Task: estimate the MACE-MPA-0 (machine-learned potential) result for Ba2Lu2O5 (space group P4/mmm, No. 123).
Answer: unit cell volume 158.2 Å³, number of formula units Z 1 and volume per atom 17.58 Å³

Q: What does r2SCAN meta-GGA give for NbPd2Pt (space group Pmmn, No. 59)?
A: The unit cell volume is 123.5 Å³ and the number of atoms in the cell is 8.

Q: What does SevenNet-0 (machine-learned potential) give for Fe2PtNi5 (space group Pmmm, No. 47)?
A: The unit cell volume is 93.05 Å³, the number of formula units Z is 1 and the volume per atom is 11.63 Å³.

Task: estimate the r2SCAN meta-GGA result for K6(XeO6)(O2) (space group P-1, No. 2).
Answer: unit cell volume 263.7 Å³, number of formula units Z 1 and volume per atom 17.58 Å³